We ran DFT (r2SCAN) on La2Ni3RhGe4 (#115) and found that its N(EF) is 0.53 per eV per atom. We ran r2SCAN with HSE06 band edges on a strontium vacancy (V_Sr) in ordered Ba0.25Sr0.75F2 (#221) (remark: further charges may be stable) and found that its E(−/2−) - E_VBM is 3.07 eV and its E_CBM - E(−/2−) is 5.56 eV. We ran PET-OMAD-S (machine-learned potential) on Zn2Al (#15) and found that its heat of formation is 0.03 eV per atom. When TaOI2Cl (#12) is calculated with hybrid DFT (HSE06), the calculated Eg^dir is 1.94 eV, the calculated band gap including spin-orbit coupling is 1.81 eV and the calculated lowest direct energy gap with spin–orbit effects is 1.83 eV. We ran r2SCAN with HSE06 band edges on a hydrogen interstitial defect (H_i) in Rb2Ag4S3 (#12) (optimal growth conditions for forming the defect) and found that its defect formation enthalpy with the Fermi energy at midgap is 1.15 eV. We ran hybrid DFT (HSE06) on Mg2Y3Sn (#164) ((0001)-plane biaxial strain: -2.4%) and found that its N(E) within ~0.2 eV of EF is 0.425 states/eV per atom. When pyrochlore Hg2Ta2O7 is calculated with DFT (r2SCAN), the ⟨q_Bader⟩(Hg) is 1.15 e, the ⟨q_Bader⟩(Ta) is 3.08 e and the ⟨q_Bader⟩(O) is -1.21 e. We ran DFT (LDA) on MgCd2Zn2O5 (#119) ((001)-plane biaxial strain: +1.6%) and found that its cell volume per atom is 13.0 Å³ per atom. When Ac5Bi2O10Cl (#12) is calculated with DFT (r2SCAN), the bismuth 6s occupation number per atom is 1.5, the occupied Bi 6s band center relative to the valence band maximum is -7.97 eV, the bismuth 6p occupation number per atom is 1.6, the occupied Bi 6p band center relative to the valence band maximum is -3.03 eV, the actinium 6d occupation number per atom is 1.1 and the occupied Ac 6d band center relative to the valence band maximum is -1.84 eV. When MnSiO3 (manganese(II) metasilicate) (#14) is calculated with hybrid DFT (HSE06), the calculated band gap is 4.26 eV. In the lab, As4Se4 (amorphous) shows an optical gap of 2.0 eV (approximate). When As4Se4 (arsenic monoselenide) (#14) is calculated with hybrid DFT (HSE06), the calculated band gap is 2.12 eV. We ran DFT (r2SCAN) on Tl2Ta2O7 (#227) and found that its Im ε_inter at ħω = 0.5 eV is 15, its Im ε_inter at ħω = 0.75 eV is 18, its Im ε_inter at ħω = 1 eV is 19, its Im ε_inter at ħω = 1.25 eV is 2.7, its Im ε_inter at ħω = 1.5 eV is 1.9 and its Im ε_inter at ħω = 2 eV is 0.07. We ran DFT (r2SCAN) on LaMg2TaN4 (#31) and found that its ⟨q_Bader⟩(La) is 1.90 e, its ⟨q_Bader⟩(Mg) is 1.70 e, its ⟨q_Bader⟩(Ta) is 2.42 e and its ⟨q_Bader⟩(N) is -1.93 e. We ran r2SCAN+rVV10 on the (001) surface of NO2F (Cmcm) and found that its surface energy σ is 0.12 J m-2. When CuInCr4Se8 (F-43m) is calculated with r2SCAN with spin–orbit coupling, the μ_orb of Cu (spins ∥ a) is 0.006 Bohr magnetons and the μ_orb of Cr (spins ∥ a) is -0.005 Bohr magnetons. We ran DFT (r2SCAN) on Nb2Ni3Ir3 (#47) and found that its EFG Vzz (Nb) is 2.34 ×10²¹ V/m², its EFG asymmetry parameter η at the Nb site is 0.86, its magnitude of the Nb quadrupole coupling constant is 18.1 MHz and its max. NQR freq. (Nb) is 2.83 MHz. When K4ZnSb2 (#166) is calculated with hybrid DFT (HSE06) (remark: doubtful), the hole effective mass mh* harmonically averaged over directions is 1.538 m₀. When KF·2H2O (#26) is calculated with r2SCAN and r2SCAN+rVV10 (remark: signs depend on the cell's orientation), the ionic contribution to the Pockels coefficient r23 is 0.67 pm/V, the ionic contribution to the Pockels coefficient r42 is 0.44 pm/V, the ionic contribution to the Pockels coefficient r33 is -0.17 pm/V, the ionic contribution to the Pockels coefficient r51 is -0.13 pm/V and the ionic contribution to the Pockels coefficient r13 is -0.04 pm/V. When the Fe (110)–InSe monolayer interface is calculated with r2SCAN+rVV10 with HSE06 band edges (remark: the sheet didn't stay whole; this method failed a lab check: a barrier's change between two contacts, against spectra), the n-SBH is 0.632 eV and the p-SBH is 1.78 eV. We ran DFT-PBEsol on ordered Cd0.2Zn0.8Te (#160) and found that its Debye temperature from elastic constants is 207.0 K. We ran r2SCAN with spin–orbit coupling on InSnSe3 (#2) (remark: The undoped crystal's own electrons and holes change the coefficient by 10 μV/K or more up to 10²¹ per cm³ at 300 K, up to 10²¹ at 600 K and up to 10²¹ at 900 K, and the second set's often at heavier doping and lower temperature too. Those values, of which some even have their sign reversed, hang on the overlap, and on giving electrons and holes the same relaxation time. r2SCAN can close a real gap. HSE06 gives these bands no gap) and found that its σ/τ (undoped, 300 K) is 100 ×10¹⁸ per Ω m s, its σ/τ (undoped, 600 K) is 99 ×10¹⁸ per Ω m s and its σ/τ (undoped, 900 K) is 98 ×10¹⁸ per Ω m s. When holes in the valence band of SrZr(AsO4)2 (#12) is calculated with r2SCAN with spin–orbit coupling, the thermopower at 900 K for a doping level of 1e+18 cm⁻³ is 824 μV K⁻¹, the thermopower at 900 K for a doping level of 1e+19 cm⁻³ is 625 μV K⁻¹, the thermopower at 900 K for a doping level of 1e+20 cm⁻³ is 427 μV K⁻¹ and the thermopower at 900 K for a doping level of 1e+21 cm⁻³ is 226 μV K⁻¹. Experimentally, NdOs4Sb12 (Im-3) has a Debye temperature of 255 K (skutterudite, calorimetric, fit with separate Einstein term for Nd, specific heat fit). When NdOs4Sb12 (Im-3) is calculated with DFT (r2SCAN) (remark: metallic, and in good metals electrons carry most of the heat), the B/G is 1.83, the longitudinal speed of sound is 4.46 km/s, the transverse speed of sound is 2.51 km/s, the mean acoustic wave velocity is 2.79 km/s, the ΘD is 287 K and the amorphous limit of the lattice thermal conductivity is 0.63 W/(m K). We ran r2SCAN with HSE06 band edges on an oxygen vacancy (V_O) in SrLaGa3O7 (#35) (4d position, fractional coordinates 0.15, 0, 0.81) (remark: further charges may be stable) and found that its photoluminescence linewidth at 300 K for recombination of a valence-band hole with the defect in charge state 0 is 0.64 eV. We ran DFT (r2SCAN) on fluor-topaz (Al2SiO4F2) (T = 600 K) and found that its frequency at 50% cumulative lattice thermal conductivity is 115 1/cm and its frequency at 90% cumulative lattice thermal conductivity is 324 1/cm. When unstrained InS (orthorhombic, Pnnm) is measured, the density is 5.2 g/cm³ (298 K). When InS (indium(II) sulfide) (#160) ((0001)-plane biaxial strain: -2.4%) is calculated with r2SCAN+D3(BJ), the lattice constant a is 3.777 Å, the cell length c is 24.82 Å, the crystallographic density Dx is 4.772 g/cm^3, the average nearest-neighbor distance is 2.499 Å, the shortest S–X distance (X in the first shell) is 2.499 Å and the distance from S to its farthest first-shell neighbor is 2.499 Å. We ran r2SCAN+U on Zn2NiWO6 (P21/c) and found that its shear modulus is 80.0 GPa, its E-modulus is 209 GPa, its Poisson ratio is 0.31, its crystallographic density Dx is 7.62 g/cm^3, its bulk modulus under hydrostatic loading is 180 GPa and its AU is 0.12. When Sr3In2GeSi (#44) is calculated with DFT (r2SCAN), the EFG Vzz (Ge) is -4.83 ×10²¹ V/m², the EFG asymmetry parameter η at the Ge site is 0.08, the magnitude of the Ge quadrupole coupling constant is 22.9 MHz, the max. NQR freq. (Ge) is 3.81 MHz, the EFG Vzz (Si) is -1.70 ×10²¹ V/m² and the EFG asymmetry parameter η at the Si site is 0.37. We ran r2SCAN+rVV10, averaged at 300 K on olivine-type cadmium orthogermanate and found that its mean hole effective mass mh* is 2.26 m₀. We ran DFT (r2SCAN) on Hf3Ni2Rh (Cmmm) and found that its crystallographic density Dx is 12.8 g/cm^3. We ran DFT (r2SCAN) on Sc5RuAl4 (P4/mmm) and found that its N(EF) is 0.38 per eV per atom. We ran DFT (r2SCAN) on BiAlTeO6 (#149) (T = 300 K) and found that its median mean free path (MFP) of heat-conducting phonons is 22 nm, its median group velocity of heat-carrying phonons is 2.6 km/s and its median τph (heat carriers) is 11 ps.